Simulation summary

With r2SCAN+U, we obtain for RbFeAs<sub>2</sub>O<sub>7</sub> [P-1, triclinic] an electrons per atom (filled shells, Rb 4p) of 6.0, a band centre from the valence band top (filled shells, Rb 4p) of -8.41 eV, an electrons per atom (filled shells, Fe 3d) of 5.6, a band centre from the valence band top (filled shells, Fe 3d) of -5.43 eV, an electrons per atom (filled shells, As 4s) of 0.5 and a band centre from the valence band top (filled shells, As 4s) of -8.68 eV.

With r2SCAN, we obtain for Y5RuPd2 [Pbam] an electrons per atom (filled shells, Y 4d) of 1.9, a band centre from the Fermi level (filled shells, Y 4d) of -1.92 eV, an electrons per atom (filled shells, Ru 4d) of 7.6, a band centre from the Fermi level (filled shells, Ru 4d) of -2.14 eV, an electrons per atom (filled shells, Pd 4d) of 9.3 and a band centre from the Fermi level (filled shells, Pd 4d) of -3.41 eV.

With r2SCAN, we obtain for TeOF<sub>2</sub> [P2<sub>1</sub>, monoclinic] an electrons per atom (filled shells, Te 5s) of 1.5, a band centre from the valence band top (filled shells, Te 5s) of -7.42 eV, an electrons per atom (filled shells, Te 5p) of 1.6, a band centre from the valence band top (filled shells, Te 5p) of -4.12 eV, an electrons per atom (filled shells, O 2p) of 5.0 and a band centre from the valence band top (filled shells, O 2p) of -2.55 eV.

Calculations on SrMgTe<sub>2</sub> [Pnma, orthorhombic] with r2SCAN+rVV10 yield an electrons per atom (filled shells, Te 5s) of 1.8, a band centre from the valence band top (filled shells, Te 5s) of -10.10 eV, an electrons per atom (filled shells, Te 5p) of 5.4 and a band centre from the valence band top (filled shells, Te 5p) of -1.61 eV.

With r2SCAN, we obtain for Ni<sub>4</sub>Pt<sub>4</sub>Cu<sub>5</sub> [I4/m, tetragonal] an electrons per atom (filled shells, Ni 3d) of 8.8, a band centre from the Fermi level (filled shells, Ni 3d) of -2.11 eV, an electrons per atom (filled shells, Pt 5d) of 9.1, a band centre from the Fermi level (filled shells, Pt 5d) of -3.49 eV, an electrons per atom (filled shells, Cu 3d) of 9.7 and a band centre from the Fermi level (filled shells, Cu 3d) of -2.69 eV.

With r2SCAN, we obtain for Rh<sub>2</sub>SiBi [Pmc2<sub>1</sub>, orthorhombic] an electrons per atom (filled shells, Rh 4d) of 8.4, a band centre from the Fermi level (filled shells, Rh 4d) of -2.81 eV, an electrons per atom (filled shells, Si 3p) of 2.5, a band centre from the Fermi level (filled shells, Si 3p) of -3.85 eV, an electrons per atom (filled shells, Bi 6s) of 1.7 and a band centre from the Fermi level (filled shells, Bi 6s) of -11.58 eV.

With r2SCAN, we obtain for Ba<sub>2</sub>Sr<sub>2</sub>Ga<sub>3</sub> [C2/m, monoclinic] an electrons per atom (filled shells, Ba 5p) of 5.9, a band centre from the Fermi level (filled shells, Ba 5p) of -14.15 eV, an electrons per atom (filled shells, Ga 4s) of 1.6, a band centre from the Fermi level (filled shells, Ga 4s) of -5.60 eV, an electrons per atom (filled shells, Ga 4p) of 2.8 and a band centre from the Fermi level (filled shells, Ga 4p) of -1.12 eV.

With r2SCAN, we obtain for Ba<sub>2</sub>NF [Fd-3m, cubic] an electrons per atom (filled shells, Ba 5p) of 5.9, a band centre from the valence band top (filled shells, Ba 5p) of -12.58 eV, an electrons per atom (filled shells, N 2p) of 4.8, a band centre from the valence band top (filled shells, N 2p) of -0.44 eV, an electrons per atom (filled shells, F 2p) of 5.7 and a band centre from the valence band top (filled shells, F 2p) of -5.72 eV.

With r2SCAN+U, we obtain for NdMn3V4O12 [R-3] an electrons per atom (filled shells, Nd 5d) of 1.2, a band centre from the valence band top (filled shells, Nd 5d) of -4.89 eV, an electrons per atom (filled shells, Mn 3d) of 5.0, a band centre from the valence band top (filled shells, Mn 3d) of -4.75 eV, an electrons per atom (filled shells, V 3d) of 3.1 and a band centre from the valence band top (filled shells, V 3d) of -2.89 eV.

Calculations on Ba2YRhO6 [Fm-3m] with r2SCAN yield an electrons per atom (filled shells, Ba 5p) of 5.9, a band centre from the Fermi level (filled shells, Ba 5p) of -11.53 eV, an electrons per atom (filled shells, Y 4d) of 1.4, a band centre from the Fermi level (filled shells, Y 4d) of -3.36 eV, an electrons per atom (filled shells, Rh 4d) of 6.6 and a band centre from the Fermi level (filled shells, Rh 4d) of -4.39 eV.

With r2SCAN+rVV10, we obtain for SrLa<sub>2</sub>SbN [P4/mmm, tetragonal] an electrons per atom (filled shells, Sb 5p) of 4.0, a band centre from the Fermi level (filled shells, Sb 5p) of -3.03 eV, an electrons per atom (filled shells, N 2p) of 4.1 and a band centre from the Fermi level (filled shells, N 2p) of -3.25 eV.

Calculations on CoBe<sub>2</sub> [Cmcm, orthorhombic] with r2SCAN yield an electrons per atom (filled shells, Co 3d) of 7.9 and a band centre from the Fermi level (filled shells, Co 3d) of -1.63 eV.

With r2SCAN+rVV10, we obtain for K2PbSnSb2 [P3m1] an electrons per atom (filled shells, Sb 5p) of 3.7 and a band centre from the valence band top (filled shells, Sb 5p) of -2.44 eV.

With r2SCAN+U+rVV10, we obtain for CsCuFe<sub>2</sub>I<sub>8</sub> [C2/m, monoclinic] an electrons per atom (filled shells, Cs 5p) of 6.0, a band centre from the valence band top (filled shells, Cs 5p) of -8.07 eV, an electrons per atom (filled shells, Cu 3d) of 9.8, a band centre from the valence band top (filled shells, Cu 3d) of -1.42 eV, an electrons per atom (filled shells, Fe 3d) of 6.1 and a band centre from the valence band top (filled shells, Fe 3d) of -5.76 eV.

Calculations on Y(CN<sub>2</sub>)F [Cmcm, orthorhombic] with r2SCAN yield an electrons per atom (filled shells, F 2p) of 5.6 and a band centre from the valence band top (filled shells, F 2p) of -4.21 eV.

With r2SCAN+rVV10, we obtain for C<sub>20</sub>H<sub>12</sub>F<sub>4</sub>N<sub>2</sub> [P2<sub>1</sub>/c, monoclinic] an electrons per atom (filled shells, C 2p) of 2.7, a band centre from the valence band top (filled shells, C 2p) of -5.28 eV, an electrons per atom (filled shells, H 1s) of 0.7, a band centre from the valence band top (filled shells, H 1s) of -6.24 eV, an electrons per atom (filled shells, N 2p) of 3.5 and a band centre from the valence band top (filled shells, N 2p) of -3.66 eV.